Simulation summary

Within r2SCAN, Zr5AlSn2 [I4/mcm] is found to have a 4d orbital population per Zr atom (occupied states) of 3.1, an E_F-referenced center of mass of the occupied Zr 4d partial DOS of -1.40 eV, a 3p orbital population per Al atom (occupied states) of 2.4, an E_F-referenced center of mass of the occupied Al 3p partial DOS of -2.09 eV, a 5s orbital population per Sn atom (occupied states) of 1.3 and an E_F-referenced center of mass of the occupied Sn 5s partial DOS of -7.78 eV. Within r2SCAN+rVV10, C10H8CaF4O6 [C2/c] is found to have a 2p orbital population per F atom (occupied states) of 5.2 and a F 2p-band center vs. VBM (occupied states) of -5.70 eV.